Calculated properties

Calculations on Ba<sub>2</sub>In<sub>2</sub>Al (space group C2/m) with r²SCAN yield a plasma frequency of 2.34 eV, a rms Fermi velocity of 4.17 ×10⁵ m/s, a resistivity times mean free path of 38.9 ×10⁻¹⁶ Ω m², a lowest plasma frequency of 1.38 eV, a highest plasma frequency of 3.26 eV and a resistivity times mean free path along best axis of 20.0 ×10⁻¹⁶ Ω m². With r²SCAN+rVV10, we obtain for CuBe<sub>2</sub>GaTe<sub>4</sub> (space group I-42m) (at T = 300 K) a lattice thermal conductivity (a) of 22 W/(m K), a lattice thermal conductivity (b) of 22 W/(m K) and a lattice thermal conductivity (c) of 19 W/(m K). Calculations on Ba<sub>2</sub>RhAg (space group Amm2) with r²SCAN yield an absorption of a small sphere in water (400 to 700 nm) of 20 μm²/μm³ and an absorption of a small sphere in water (700 to 1350 nm) of 6.1 μm²/μm³. With r²SCAN+rVV10, we obtain for Mg<sub>2</sub>ZnBi<sub>2</sub> (space group Ibam) a vibrational free energy (50 K) of 20 meV/atom, a vibrational free energy (100 K) of 13 meV/atom, a vibrational free energy (200 K) of -16 meV/atom, a vibrational free energy (298 K) of -56 meV/atom, a vibrational free energy (600 K) of -223 meV/atom and a vibrational free energy (1000 K) of -505 meV/atom. With r²SCAN+rVV10, we obtain for P42/nmc HfO2(100) on P3121 AlAsO4(01-12) a shortest distance across of 1.69 Å. Calculations on Ca2Ti2S3O3 (space group Fmm2) with GW (G₀W₀@r²SCAN) yield a calculated smallest direct gap of 1.837 eV. Calculations on trimanganese carbide (space group P6<sub>3</sub>22) with r²SCAN yield a density of 6.26 g/cm³, an energy above competing phases of 60 meV/atom, a cohesive energy of 4.34 eV/atom and a states at Fermi level of 0.73 per eV per atom. Experimentally, Mn3C (Pnma) has a density of 7.53 g/cm³ (X-ray). Calculations on K3AgNi2F9 (space group C2/m) with HSE yield a sizes of the largest moments within atomic spheres (Ni) of 1.71 μB and a sizes of the largest moments within atomic spheres (Ag) of 0.59 μB. Calculations on CoPd<sub>5</sub>Te (space group P4/mmm) with r²SCAN yield an electrons per atom (filled shells, Co 3d) of 7.4, a band centre from the Fermi level (filled shells, Co 3d) of -3.08 eV, an electrons per atom (filled shells, Pd 4d) of 9.3, a band centre from the Fermi level (filled shells, Pd 4d) of -2.99 eV, an electrons per atom (filled shells, Te 5s) of 1.7 and a band centre from the Fermi level (filled shells, Te 5s) of -12.84 eV. Calculations on CsKBr<sub>2</sub> (space group R-3m) (at 2 GPa) with HSE yield a calculated band gap of 5.7 eV. Calculations on the (1 1 0) surface of Fe<sub>3</sub>Ru (space group Fm-3m) (slab: large) with BEEF-vdW, on RPBE's structures yield an adsorption energy of N by BEEF-vdW of -1.01 eV, an adsorption energy of O by BEEF-vdW of -0.82 eV and an adsorption energy of N less that of O by BEEF-vdW of -0.19 eV. With r²SCAN, we obtain for GaB<sub>4</sub>AsSb<sub>4</sub> (space group Cm) (-3.6% biaxial strain parallel to (001)) (remark: doubtful) an energy relative to the unstrained cell of 33.38 meV/atom. Calculations on C<sub>32</sub>H<sub>22</sub>O<sub>2</sub> (space group P-1) with r²SCAN+rVV10 yield an energy above hull of 201 meV/atom, a cohesive energy of 5.44 eV/atom and a density of 1.44 g/cm³. With r²SCAN, we obtain for YbPuRu2 (space group R-3m) an interband ε2 (3 eV) of 19 and an interband ε2 (5 eV) of 10. With r²SCAN+rVV10 shifted to the HSE06 gap, we obtain for K<sub>2</sub>LiP (space group Cmcm) a calculated onset above band gap of 0.33 eV, an onset of direct absorption at 10 per μm of 2.63 eV, a direct absorption at 589 nm of 3.9 per μm and an efficiency of an ideal solar cell 0.5 μm thick by direct absorption of 19.4 %. With vdW-DF2, we obtain for BaSrSi (space group F-43m) a lowest optical phonon at the zone centre (negative if imaginary) of 94.83 cm⁻¹. With r²SCAN, we obtain for VPt3 (space group Pmmn) a net magnetic moment of 0.0 μB per atom. As measured, VPt3 (Cu3Au type, Pm-3m) has a saturation moment per atom of 0.0253 μB (atomically ordered). Calculations on Na<sub>2</sub>MgSn (space group P6<sub>3</sub>/mmc) with r²SCAN yield a quadrupole coupling size (Mg) of 14.2 MHz, a highest NQR line (Mg) of 4.27 MHz, a field gradient Vzz (Sn) of 4.76 ×10²¹ V/m² and a field gradient's asymmetry (Sn) of 0.00. Calculations on LiCuHfSe<sub>3</sub> (space group P2<sub>1</sub>/m) with HSE yield a calculated least direct gap of 1.06 eV, a calculated band gap with spin-orbit coupling of 0.99 eV and a calculated least direct gap with spin-orbit coupling of 1.04 eV. With GGA-PBEsol, we obtain for TiCu<sub>5</sub> (space group Cmmm) a bulk modulus of 159 GPa. With r²SCAN+SOC, we obtain for BaSrTe<sub>2</sub> (space group R-3m) a undoped Seebeck coefficient with scattering by density of states (900 K) of -295 μV/K. With r²SCAN, we obtain for Mg<sub>7</sub>Pt<sub>2</sub>Au<sub>2</sub> (space group I4/mmm) a density of 8.20 g/cm³, an energy above competing phases of 64 meV/atom, a cohesive energy of 3.34 eV/atom and a states at Fermi level of 0.28 per eV per atom. With DFT-LDA, we obtain for GeSbSe<sub>3</sub> (space group R-3) (+1% [1-100] uniaxial strain) a volume of 25 Å³ per atom. Calculations on Sr3CrSbO7 (space group I4mm) with GW (G₀W₀@r²SCAN) yield a calculated least direct gap of 1.87 eV, a calculated band gap with spin-orbit coupling of 1.52 eV, a quasiparticle weight at valence top of 0.72 and a quasiparticle weight at conduction bottom of 0.81.